| compound | space group | case | theory | result |
|---|---|---|---|---|
| Hf2Sn | I4/mmm, no. 139 | - | PBEsol | frequency of the lowest Γ-point optical mode (negative values denote imaginary frequencies) 146.4 cm^-1; αV/3 (300 K) 8.439 ppm/K; linear thermal expansion coefficient perpendicular to the c axis at 300 K 6.178 ppm/K; linear thermal expansion coefficient parallel to the c axis at 300 K 12.96 ppm/K; average Grüneisen parameter at 300 K 1.608; heat capacity at 300 K under constant pressure 74.64 J/(mol K) |
| VMo3S7Se | P3m1, no. 156 | same cell size and shape as NbMo3S7Se | PBEsol+DMFT | Sommerfeld coefficient γ 13.14 mJ/(mol K²) |
| Sc2Rh5Ga | Pbam, no. 55 | - | r2SCAN | energy above the ground-state hull 22 meV atom⁻¹; atomization energy per atom 5.58 eV/atom; D(EF) 0.68 per eV per atom; bare linear specific-heat coefficient γb 12.88 mJ/(mol K²); D_calc 9.44 g/cm^3 |
| PdAuZn | I4mm | - | r2SCAN | energy above the ground-state hull 44 meV atom⁻¹; atomization energy per atom 3.36 eV/atom; D(EF) 0.31 per eV per atom; bare linear specific-heat coefficient γb 2.22 mJ/(mol K²); D_calc 13.43 g/cm^3; DFT+SOC formation energy -0.364 eV/atom |